Computed values

Within r²SCAN, Ag5Mg5Ca2 (Pmmm, orthorhombic) is found to have a bulk modulus of 50 GPa. SnZnAg2TeS3 (Cm, monoclinic) was studied in r2SCAN+rVV10, where its bulk modulus equals 58 GPa. W5B4C3 (P-6m2, hexagonal) was studied in r²SCAN, where its bulk modulus equals 365 GPa. HfSeS (P3m1, trigonal) was studied in r2SCAN+rVV10, where its bulk modulus equals 37 GPa. NbTi5Sb2 (P-4m2, tetragonal) was studied in r²SCAN, where its bulk modulus equals 128 GPa. Within r²SCAN, GaCu2Sr (R-3m, rhombohedral) is found to have a bulk modulus of 61 GPa. Ga2NiCo2 (Cmcm, orthorhombic) was studied in r²SCAN, where its bulk modulus equals 178 GPa. Co12W (Im-3, cubic) was studied in SevenNet-l3i5 (machine-learned potential), where its bulk modulus equals 207 GPa. InK6Te4Cl (P6_3mc, hexagonal) was studied in r2SCAN+rVV10, where its bulk modulus equals 16 GPa. ZrS (P63/mmc) was studied in r²SCAN, where its bulk modulus equals 146 GPa. Within r2SCAN+rVV10, ScGeTe4 (Cmc2_1, orthorhombic) is found to have a bulk modulus of 26 GPa. TiNi2O4 (Fd-3m, cubic) was studied in r2SCAN+U, where its bulk modulus equals 196 GPa. Within r²SCAN, YSr2F8 (P-1, triclinic) is found to have a bulk modulus of 58 GPa. InSnSb2 (R-3m) was studied in GGA-PBEsol, where its bulk modulus equals 58 GPa. Mn13Ge2 (P-1, triclinic) was studied in r²SCAN, where its bulk modulus equals 80 GPa. In2SeS2 (I4_1md, tetragonal) was studied in r2SCAN+rVV10, where its bulk modulus equals 20 GPa.